{"compound": "lithium cobalt fluoride LiCoF4", "space_group": "P2_1/c, No. 14", "method": "PBE", "remark": "not the ground state", "cell volume [Å³]": 135.7, "number of formula units Z": 2}
{"compound": "PtPdCu2", "space_group": "Fm-3m", "method": "PBEsol", "cell volume (16 atoms) [Å³]": 209.4, "volume per atom [Å³]": 13.09}
{"compound": "scandium silver oxide ScAgO2", "space_group": "P6_3/mmc, No. 194", "method": "r2SCAN-L", "cell volume (Z = 2) [Å³]": 111.1}
{"compound": "GeSi7", "space_group": "P-43m", "method": "PET-MAD-S 1.6 (machine-learned potential)", "cell volume [Å³]": 163.7, "number of formula units Z": 1, "volume per atom [Å³]": 20.46}